First-principles data

Task: estimate the r2SCAN meta-GGA result for Ni6Zn2B [Fm-3m].
Answer: interband imaginary permittivity ε″ at 3 eV 9.0 and interband imaginary permittivity ε″ at 5 eV 7.3

Task: estimate the r2SCAN meta-GGA result for Ru2NbLa [P4/mmm, no. 123].
Answer: interband imaginary permittivity ε″ at 0.5 eV 33, interband imaginary permittivity ε″ at 0.75 eV 46, interband imaginary permittivity ε″ at 1 eV 45, interband imaginary permittivity ε″ at 1.25 eV 35, interband imaginary permittivity ε″ at 1.5 eV 33 and interband imaginary permittivity ε″ at 2 eV 26

Task: estimate the r2SCAN meta-GGA result for InPt9Pd2 [P4/mmm, no. 123].
Answer: interband imaginary permittivity ε″ at 3 eV 11 and interband imaginary permittivity ε″ at 5 eV 4.6

Q: What does r2SCAN meta-GGA give for PdRhHf4 [Cmmm, no. 65]?
A: The interband imaginary permittivity ε″ at 3 eV is 16 and the interband imaginary permittivity ε″ at 5 eV is 9.7.

Q: What does r2SCAN meta-GGA give for Ga3Cu4Y2Ge [P-4m2, no. 115]?
A: The interband imaginary permittivity ε″ at 0.5 eV is 63, the interband imaginary permittivity ε″ at 0.75 eV is 37, the interband imaginary permittivity ε″ at 1 eV is 25, the interband imaginary permittivity ε″ at 1.25 eV is 17, the interband imaginary permittivity ε″ at 1.5 eV is 18 and the interband imaginary permittivity ε″ at 2 eV is 12.

Task: estimate the r2SCAN meta-GGA result for Mg5Ge3 [I4/mcm, no. 140].
Answer: interband imaginary permittivity ε″ at 3 eV 24 and interband imaginary permittivity ε″ at 5 eV 4.7

Q: What does r2SCAN meta-GGA give for HgCaSi [Cmcm, no. 63]?
A: The interband imaginary permittivity ε″ at 3 eV is 13 and the interband imaginary permittivity ε″ at 5 eV is 5.9.

Task: estimate the r2SCAN meta-GGA result for Al2BaSi2 [Cmcm, no. 63].
Answer: interband imaginary permittivity ε″ at 0.5 eV 7.9, interband imaginary permittivity ε″ at 0.75 eV 5.4, interband imaginary permittivity ε″ at 1 eV 5.3, interband imaginary permittivity ε″ at 1.25 eV 6.0, interband imaginary permittivity ε″ at 1.5 eV 11 and interband imaginary permittivity ε″ at 2 eV 24

Task: estimate the r2SCAN meta-GGA result for Au3Pd2Ca [P6/mmm, no. 191].
Answer: interband imaginary permittivity ε″ at 0.5 eV 18, interband imaginary permittivity ε″ at 0.75 eV 33, interband imaginary permittivity ε″ at 1 eV 18, interband imaginary permittivity ε″ at 1.25 eV 26, interband imaginary permittivity ε″ at 1.5 eV 26 and interband imaginary permittivity ε″ at 2 eV 14

Q: What does r2SCAN meta-GGA give for AlPd2Sr2 [Fdd2, no. 43]?
A: The interband imaginary permittivity ε″ at 0.5 eV is 70, the interband imaginary permittivity ε″ at 0.75 eV is 57, the interband imaginary permittivity ε″ at 1 eV is 36, the interband imaginary permittivity ε″ at 1.25 eV is 28, the interband imaginary permittivity ε″ at 1.5 eV is 19 and the interband imaginary permittivity ε″ at 2 eV is 11.

Q: What does r2SCAN meta-GGA give for Sr2PtZn4Ga3 [P-4m2]?
A: The interband imaginary permittivity ε″ at 0.5 eV is 68, the interband imaginary permittivity ε″ at 0.75 eV is 54, the interband imaginary permittivity ε″ at 1 eV is 30, the interband imaginary permittivity ε″ at 1.25 eV is 30, the interband imaginary permittivity ε″ at 1.5 eV is 22 and the interband imaginary permittivity ε″ at 2 eV is 18.

Q: What does r2SCAN meta-GGA give for Heusler MnNi2Sb?
A: The interband imaginary permittivity ε″ at 3 eV is 14 and the interband imaginary permittivity ε″ at 5 eV is 7.8.

Q: What does r2SCAN meta-GGA give for InPt2CaSi [P4/nmm, no. 129]?
A: The interband imaginary permittivity ε″ at 0.5 eV is 76, the interband imaginary permittivity ε″ at 0.75 eV is 51, the interband imaginary permittivity ε″ at 1 eV is 36, the interband imaginary permittivity ε″ at 1.25 eV is 21, the interband imaginary permittivity ε″ at 1.5 eV is 15 and the interband imaginary permittivity ε″ at 2 eV is 13.

Q: What does r2SCAN meta-GGA give for Au3CuPd2 [Cmmm, no. 65]?
A: The interband imaginary permittivity ε″ at 0.5 eV is 49, the interband imaginary permittivity ε″ at 0.75 eV is 22, the interband imaginary permittivity ε″ at 1 eV is 23, the interband imaginary permittivity ε″ at 1.25 eV is 22, the interband imaginary permittivity ε″ at 1.5 eV is 19 and the interband imaginary permittivity ε″ at 2 eV is 14.

Q: What does r2SCAN meta-GGA give for Ga4PdRuY2 [Amm2, no. 38]?
A: The interband imaginary permittivity ε″ at 0.5 eV is 88, the interband imaginary permittivity ε″ at 0.75 eV is 34, the interband imaginary permittivity ε″ at 1 eV is 27, the interband imaginary permittivity ε″ at 1.25 eV is 25, the interband imaginary permittivity ε″ at 1.5 eV is 22 and the interband imaginary permittivity ε″ at 2 eV is 16.

Q: What does r2SCAN meta-GGA give for Pd9ScTe2 [P4/mmm, no. 123]?
A: The interband imaginary permittivity ε″ at 0.5 eV is 78, the interband imaginary permittivity ε″ at 0.75 eV is 45, the interband imaginary permittivity ε″ at 1 eV is 28, the interband imaginary permittivity ε″ at 1.25 eV is 25, the interband imaginary permittivity ε″ at 1.5 eV is 23 and the interband imaginary permittivity ε″ at 2 eV is 25.